{"compound": "orthorhombic MnNbTa", "space_group": "Imma, #74", "method": "HISS", "remark": "doubtful: the cell isn't fully relaxed", "unit-cell volume (12 atoms) [Å³]": 206.6, "volume per atom [Å³]": 17.22}
{"compound": "cubic BeF6Si", "space_group": "Fm-3m, #225", "method": "r2SCAN0", "unit-cell volume (Z = 4) [Å³]": 315.8}
{"compound": "orthorhombic Br4GeNa2", "space_group": "Fmm2, #42", "method": "r2SCAN+rVV10", "unit-cell volume (Z = 4) [Å³]": 805.6}
{"compound": "trigonal Co3Cu8Ni", "space_group": "P-3m1, #164", "method": "EAM (force field)", "unit-cell volume (Z = 1) [Å³]": 138.9}
{"compound": "BiGeI", "space_group": "R-3m", "method": "rev-vdW-DF2", "unit-cell volume (hexagonal axes, 18 atoms) [Å³]": 644.0}
{"compound": "tetragonal LiNaS", "space_group": "P4/nmm, #129", "method": "DFT (PBEsol)", "unit-cell volume [Å³]": 103.5, "number of atoms in the cell": 6}
{"compound": "cubic BiCsK2", "space_group": "Fm-3m, #225", "method": "MS2", "unit-cell volume [Å³]": 682.1, "number of formula units Z": 4}
{"compound": "tetragonal AlIn2Zr3", "space_group": "P4/mmm, #123", "method": "DFT (r2SCAN)", "unit-cell volume [Å³]": 126.2, "number of atoms in the cell": 6}
{"compound": "rhombohedral BHf2O", "space_group": "R-3m, #166", "method": "DFT (PBE)", "unit-cell volume (hexagonal axes, 12 atoms) [Å³]": 156.6}
{"compound": "orthorhombic Cu2HgS2Se2Sn", "space_group": "Ama2, #40", "method": "DFT (PBEsol)", "unit-cell volume (Z = 4) [Å³]": 716.3, "volume per atom [Å³]": 22.39}
{"compound": "cubic Cs2O6PaTa", "space_group": "Fm-3m, #225", "method": "DFT (r2SCAN)", "unit-cell volume [Å³]": 621.2, "number of atoms in the cell": 40}
{"compound": "monoclinic Ir2NiSe4", "space_group": "C2/m, #12", "method": "DFT (r2SCAN)", "unit-cell volume [Å³]": 255.7, "number of atoms in the cell": 14}
{"compound": "rhombohedral Be4HgSe2Te3", "space_group": "R3m, #160", "method": "DFT (PBEsol)", "unit-cell volume (hexagonal axes, Z = 3) [Å³]": 663.2, "volume per atom [Å³]": 22.11}
{"compound": "Sc2B2O", "space_group": "R-3m", "method": "DFT (r2SCAN)", "unit-cell volume (hexagonal axes, 15 atoms) [Å³]": 156.2}
{"compound": "trigonal CrLiTe3V", "space_group": "P-31m, #162", "method": "r2SCAN+rVV10", "unit-cell volume (Z = 2) [Å³]": 270.4}
{"compound": "orthorhombic BaBi2S4", "space_group": "Cmcm, #63", "method": "PET-OMat-S (machine-learned potential)", "unit-cell volume (28 atoms) [Å³]": 787.7}
{"compound": "Pt2AlO6", "space_group": "Pnnm", "method": "DFT (r2SCAN)", "unit-cell volume [Å³]": 187.0, "number of atoms in the cell": 18, "volume per atom [Å³]": 10.39}
{"compound": "triclinic AlInS2", "space_group": "P-1, #2", "method": "PET-OMat-S+D3(BJ) (machine-learned potential)", "unit-cell volume [Å³]": 185.4, "number of formula units Z": 2}
{"compound": "monoclinic Al2GaN4Y", "space_group": "Pm, #6", "method": "BLYP", "unit-cell volume [Å³]": 105.6, "number of formula units Z": 1}
{"compound": "tetragonal ordered K0.2Na0.8Cl", "space_group": "I4/mmm, #139", "method": "r2SCAN+rVV10", "unit-cell volume (20 atoms) [Å³]": 473.4}
{"compound": "NaLiCoO2", "space_group": "P21/c", "method": "PBE+U", "unit-cell volume [Å³]": 231.6, "number of atoms in the cell": 20}
{"compound": "tetragonal Cu3Mg4Pt", "space_group": "P4/mmm, #123", "method": "hybrid DFT (HSE06)", "unit-cell volume (Z = 1) [Å³]": 125.7}
{"compound": "monoclinic sodium trivanadate", "space_group": "P21/m, #11", "method": "DFT (r2SCAN)", "unit-cell volume (Z = 2) [Å³]": 297.6}
{"compound": "tetragonal In3Pd", "space_group": "I4/mmm, #139", "method": "DFT (PBEsol)", "unit-cell volume (8 atoms) [Å³]": 163.3}
{"compound": "tetragonal GeMg4Ni2O8", "space_group": "I4/mmm, #139", "method": "hybrid DFT (HSE06)", "unit-cell volume (Z = 2) [Å³]": 291.9}
{"compound": "hexagonal Cu4SeTe3", "space_group": "P-6m2, #187", "method": "DFT (PBEsol)", "remark": "doubtful", "unit-cell volume [Å³]": 151.5, "number of formula units Z": 1}
{"compound": "monoclinic sodium stannite", "space_group": "C2/m, #12", "method": "vdW-DF-cx", "unit-cell volume [Å³]": 332.4, "number of atoms in the cell": 20}
{"compound": "monoclinic InSe2", "space_group": "C2/m, #12", "method": "r2SCAN+rVV10", "unit-cell volume [Å³]": 313.3, "number of formula units Z": 4}
{"compound": "trigonal GePbSi", "space_group": "P3m1, #156", "method": "MACE-MPA-0 (machine-learned potential)", "unit-cell volume [Å³]": 335.8, "number of atoms in the cell": 12, "volume per atom [Å³]": 27.98}
{"compound": "orthorhombic Ni7Rh2", "space_group": "Fmmm, #69", "method": "SevenNet-l3i5 (machine-learned potential)", "unit-cell volume [Å³]": 421.5, "number of formula units Z": 4}
{"compound": "tetragonal CdMgP4Sn2", "space_group": "I-4, #82", "method": "PET-OMat-S (machine-learned potential)", "unit-cell volume [Å³]": 413.7, "number of formula units Z": 2, "volume per atom [Å³]": 25.86}
{"compound": "Sc2Zr3MoN6", "space_group": "Cmmm", "method": "DFT (PBEsol)", "unit-cell volume [Å³]": 268.8, "number of formula units Z": 2}